Calculated properties

Crystal & Symmetry & Case & Method & Calculated band gap [eV] \\
\hline
trigonal Li3AcSb2 & P-3m1 & - & N12-SX & 0.37 \\
Rb2HgCl2F2 & I4/mmm & - & hybrid DFT (HSE06) & 3.62 \\
triclinic PtSe2Br6 & P-1 & - & vdW-DF3-opt2 & 1.20 \\
CuAuAgIn2Sn & Pmm2 & - & hybrid DFT (HSE06) & 0.00 \\
monoclinic KNa2ZnF6 & P21/c & - & DFT (r2SCAN) & 0.00 \\
monoclinic Hf2TiS2Se4 & C2/m & - & HSE06+D3(BJ) & 0.86 \\
trigonal Rb2Sn2SbP & P3m1 & - & hybrid DFT (HSE06) & 0.62 \\
Hf3Nb2C3N2 & I4/mmm & - & hybrid DFT (HSE06) & 0.00 \\
orthorhombic Y4InAlO & Cmcm & - & DFT (r2SCAN) & 0.00 \\
monoclinic BaPd6O12 & C2/m & - & hybrid DFT (HSE06) & 0.00 \\
(11-20)-oriented rhombohedral RbScS2 surface & R-3m & 7.6 Å film & DFT (r2SCAN) & 2.51 \\
tetragonal Hf2TaGe2 & P4/mbm & - & TPSS & 0.00 \\
rhombohedral Cd4BeSeTe4 & R3m & - & HSE12s & 1.44 \\
monoclinic Pt4AgPdSi2 & Cm & - & DFT (r2SCAN) & 0.00 \\
Ba2AlNbO6 & Fm-3m & +2% biaxial strain in the (111) plane, other dimensions held & DD-r2SCANH & 5.12 \\
monoclinic TlHgMnCl5 & C2/c & - & hybrid DFT (HSE06) & 3.12 \\
Li3MnFe2(BO3)3 & P1 & - & hybrid DFT (HSE06) & 3.54 \\
monoclinic Sr2In2Ga & C2/m & - & DFT (r2SCAN) & 0.00 \\
CaZrGeO5 & P-1 & - & DD-r2SCANH with spin-orbit coupling & 7.06 \\
tetragonal Zr3InN & P4/mbm & - & DFT (r2SCAN) & 0.00 \\
trigonal Ti2W4CN5 & P3m1 & - & PBEsol+DMFT & 0.00 \\
orthorhombic Na3Y(CO3)3 & Ama2 & - & hybrid DFT (HSE06) & 6.92 \\
monoclinic GaAlBiSb & Cc & +1.5% shear strain between [001] and [010] & optB88-vdW & 0.00 \\
D024 TiNi3 & - & - & DFT (LDA) & 0.00 \\